Compound & Symmetry & Theory & Result \\
\hline
ScZrRuRh & F-43m & HSE06 & cell volume (16 atoms) 269.2 Å³ \\
monoclinic SrPt$_4$Sb$_6$ & No. 15 & r2SCAN & cell volume (44 atoms) 1080 Å³ \\
orthorhombic V$_4$AlC$_2$ & No. 63 & r2SCAN & cell volume 315.6 Å³; number of atoms in the cell 28 \\
hexagonal Sc$_3$Re$_2$Ga$_3$ & No. 193 & PBE & cell volume 279.2 Å³; number of atoms in the cell 16 \\
tetragonal Ti$_2$Mo$_2$CN & No. 119 & PBE & cell volume 153.0 Å³; number of formula units Z 2 \\
Ca3CoTiO6 & R-3c & PBEsol & cell volume (hexagonal axes, 66 atoms) 770.5 Å³; volume per atom 11.67 Å³ \\
tetragonal ZnSe & No. 129 & LDA & cell volume (Z = 2) 83.49 Å³ \\
cubic Ru$_2$HfGa & No. 225 & r2SCAN & cell volume (16 atoms) 242.4 Å³ \\
tetragonal Sr$_2$HfSnO$_6$ & No. 123 & MACE-MPA-0 (machine-learned potential) & cell volume 140.0 Å³; number of atoms in the cell 10; volume per atom 14.00 Å³ \\
tetragonal Ba$_3$ZnN$_2$O & No. 123 & HSE06 & cell volume (7 atoms) 154.4 Å³ \\
monoclinic W$_7$Co$_4$B$_7$Te$_2$ & No. 8 & r²SCAN+rVV10 & cell volume (Z = 2) 492.4 Å³; volume per atom 12.31 Å³ \\
Au2AgSb & P4/mmm & PBEsol & cell volume 75.01 Å³; number of atoms in the cell 4; volume per atom 18.75 Å³ \\
orthorhombic TiIrSi$_2$ & No. 26 & MACE-MPA-0 (machine-learned potential) & cell volume (8 atoms) 111.6 Å³; volume per atom 13.96 Å³ \\
CsCuS & P63/mmc & PBEsol & cell volume 144.9 Å³; number of formula units Z 2 \\
cubic ZnNi$_3$S$_4$ & No. 215 & MACE-MPA-0 (machine-learned potential) & cell volume 140.3 Å³; number of atoms in the cell 8 \\
In2Ga3BP6 & Pmm2 & vdW-DF2 & cell volume (Z = 1) 267.7 Å³; volume per atom 22.30 Å³ \\
ThOSe & P4/nmm & SevenNet-l3i5 (machine-learned potential) & cell volume 116.1 Å³; number of formula units Z 2 \\
orthorhombic PuOsB$_4$ & No. 55 & r2SCAN & cell volume (Z = 4) 247.4 Å³ \\
tetragonal In$_4$N$_3$ & No. 115 & r²SCAN+rVV10 & cell volume 357.8 Å³; number of formula units Z 3 \\
Sr2Au3P & Fmmm & r2SCAN & cell volume 1171 Å³; number of atoms in the cell 48; volume per atom 24.39 Å³ \\
orthorhombic CuPdSe$_2$ & No. 53 & r2SCAN & cell volume (8 atoms) 171.1 Å³ \\
cubic Sc$_3$FeO & No. 221 & BEEF-vdW & cell volume 83.04 Å³; number of atoms in the cell 5; volume per atom 16.61 Å³ \\
Mo3WOs2Te8 & P1 & PBEsol & cell volume 345.6 Å³; number of formula units Z 1 \\
monoclinic ScAlN$_2$ & No. 12 & CHGNet 0.3.0 (machine-learned potential) & cell volume 241.3 Å³; number of formula units Z 6; volume per atom 10.06 Å³ \\
orthorhombic InGa$_2$N$_3$ & No. 21 & GFN1-xTB (tight binding) & cell volume (24 atoms) 339.3 Å³ \\
monoclinic Sc$_6$BiSbPS$_3$ & No. 5 & PET-OMAD-S (machine-learned potential) & cell volume (Z = 2) 477.7 Å³ \\
tetragonal Sb$_2$TaOsO$_8$ & No. 82 & PBE & cell volume (Z = 2) 315.1 Å³ \\
D019 ZrNi$_3$ & No. 194 & EAM (force field) & cell volume (Z = 2) 102.6 Å³; volume per atom 12.82 Å³ \\
monoclinic Zn$_2$CoMnO$_4$ & No. 7 & r²SCAN+U & cell volume (16 atoms) 195.4 Å³ \\
beta-MoSi2 & P6222 & AM05 & cell volume 118.3 Å³; number of formula units Z 3 \\
trigonal Si$_6$Ge$_5$Sn & No. 156 & r2SCAN & cell volume (12 atoms) 268.4 Å³ \\
cubic HfPdAuAl & No. 216 & HSE06 & cell volume (Z = 4) 273.1 Å³; volume per atom 17.07 Å³ \\